We ran r²SCAN+rVV10 on 2H-SnS2 (space group P-3m1) and found that its mean linear CTE at 300 K is 11.1 ppm/K, its average linear thermal expansion coefficient between 300 and 1000 K is 11.7 ppm/K, its fully quasi-harmonic thermal expansion coefficient at 300 K is 12.2 ppm/K, its thermodynamic Gruneisen parameter (300 K) is 0.49, its thermal pressure coefficient γV at 300 K is 0.80 MPa/K and its volumetric expansion from zero-point vibrations relative to the static lattice is 0.45 % of volume. When CaPdNpO6 (space group P-31c) is calculated with r2SCAN meta-GGA, the energy offset ΔE to the next same-spin valence band is 0.00 eV and the separation of the valence-band edges of the two spin channels is 0.22 eV. We ran rVV10 on Hg₃Cd₃S₂Se₄ (space group P1) (remark: doubtful: it includes the strain energy of another functional's geometry) and found that its ΔHf is -0.35 eV atom⁻¹. When Ir(100)/cubic CdS(110), fit 4 is calculated with r²SCAN+rVV10 with HSE06 band edges (remark: this method failed a lab check: a barrier's change between two metals on one substrate), the ΦBn is 0.435 eV and the ΦBp is 1.68 eV. We ran r²SCAN+SOC on holes in Ba(OH)I (space group Pnma) and found that its Seebeck coefficient α for a doping density of 1e+18/cm³ at 600 K is 691 uV/K, its Seebeck coefficient α for a doping density of 1e+19/cm³ at 600 K is 494 uV/K, its Seebeck coefficient α for a doping density of 1e+20/cm³ at 600 K is 305 uV/K and its Seebeck coefficient α for a doping density of 1e+21/cm³ at 600 K is 151 uV/K. When Y substituting for Sc in Sc2IrAl (space group Fm-3m) (1 in 16) is calculated with PET-OMAD-S (machine-learned potential), the energy of substitution is 0.53 eV. When MgHgSi2As4 (space group I-4) (at 300 K) is calculated with r2SCAN meta-GGA, the phonon thermal conductivity along the a axis is 3.7 W/(m·K), the lattice thermal conductivity along the b axis is 3.7 W/(m·K) and the lattice thermal conductivity along the c axis is 3.2 W/(m·K). When Ti5As3N (space group P63/mcm) is calculated with r2SCAN meta-GGA, the occupation n_3d per Ti atom is 2.9, the centre of gravity of the occupied Ti 3d states with respect to the Fermi energy is -2.33 eV, the occupation n_4s per As atom is 1.5, the centre of gravity of the occupied As 4s states with respect to the Fermi energy is -12.38 eV, the occupation n_4p per As atom is 3.7 and the centre of gravity of the occupied As 4p states with respect to the Fermi energy is -4.51 eV. When Sn₃Rh₆SrSb (space group P6̄m2) is calculated with r2SCAN meta-GGA, the atomic volume is 18.5 Å3/atom. We ran HSE06+BSE on PdNa₂H₆ (space group Fm3̄m) and found that its refractive index at 589 nm including excitonic effects is 2.183. When GaCl₄ (space group C2/m) is calculated with r²SCAN+rVV10, the electron DOS mass mde is 11 m_e, the effective density of states in the conduction band at 300 K is 9.4e+20 per cm³, the energy separation between the two lowest conduction bands is 0.49 eV, the mh is 3.9 m_e, the m*_DOS,h is 4.3 m_e and the Nv at 300 K is 2.2e+20 per cm³. When SnBa₂F₈ (space group C2/m) is calculated with r2SCAN meta-GGA, the average Bader volume per Ba atom is 24.6 Å³, the average Bader volume per Sn atom is 9.3 Å³ and the average Bader volume per F atom is 16.9 Å³. We ran r²SCAN+rVV10 with HSE06 band edges on P-1 CaGe2O5(010) on P4/nmm BiOBr(001) and found that its ΔEv (CaGe₂O₅ relative to BiOBr) is -1.56 eV. When MnHg₃Te₄ (space group P4̄3m) is calculated with r²SCAN+rVV10, the electron effective mass m* is 0.06 m_e. When VIrTe₄ (space group Pmn2₁) is calculated with r²SCAN+rVV10, the shortest V–Te bond length is 2.56 angstrom and the shortest Ir–Te bond length is 2.65 angstrom. We ran r²SCAN+rVV10 and HSE06 on BaSrMnSe3 (space group Pnma) and found that its static εr is 11.1. When Ir₂HfSc (space group I4/mmm) is calculated with r2SCAN meta-GGA, the incompressibility is 202 GPa. When MgBa₂As₂ (space group Cmc2₁) is calculated with r²SCAN+rVV10, the incompressibility is 39 GPa. We ran r²SCAN+U on MoCuSbO₆ (space group P4₂nm) and found that its ΔHf is -1.58 eV atom⁻¹. We ran r²SCAN+SOC on Pt₆Ni₅Fe (space group Cmmm) and found that its total spin magnetisation (μ₀M_spin) is 0.75 T. When the 119Sn Mössbauer spectrum of SnCsH (space group P2₁/m) is calculated with r²SCAN+rVV10, the Sn Mössbauer shift δ (w.r.t. CaSnO₃ or SnO₂) is 2.15 mm/s, the nuclear quadrupole splitting of Sn is 1.14 mm/s, the principal component of the electric field gradient at the tin site is -13.1 ×10²¹ V/m² and the quadrupole asymmetry parameter for tin is 0.52. When KSi₂N₃ (space group Cmc2₁) is calculated with r2SCAN meta-GGA, the constant-volume specific heat capacity at 298 K is 0.673 J g⁻¹ K⁻¹. When Zn₉Zr₂La (space group R3̄m) is calculated with r2SCAN meta-GGA, the Fermi-level DOS projected onto La 5d orbitals (per eV per La atom) is 0.76, the Fermi-level DOS projected onto La 4f orbitals (per eV per La atom) is 0.095, the Fermi-level DOS projected onto Zr 4d orbitals (per eV per Zr atom) is 1.11 and the Fermi-level DOS projected onto Zn 3d orbitals (per eV per Zn atom) is 0.011. We ran vdW-DF2 on MgSnPb₃Te₅ (space group R3m) (-1% [112̄0] uniaxial strain) and found that its electron effective mass m* is 0.15 m_e.